DFT results

When a hexagonal La(0001) contact on tetragonal SnO(001) is calculated with r2SCAN+rVV10 with HSE06 band edges (remark: this method failed a lab check: a barrier's change between two metals on one substrate), the Ec − EF at the interface is -0.17 eV and the EF − Ev at the interface is 0.41 eV.

When a TaN(101̄1) [P6̄m2] contact on cubic ZnAl₂O₄(110), fit 2 is calculated with r2SCAN+rVV10 with HSE06 band edges (remark: this method failed a lab check: a barrier's change between two metals on one substrate), the Ec − EF at the interface is 2.12 eV and the EF − Ev at the interface is 3.92 eV.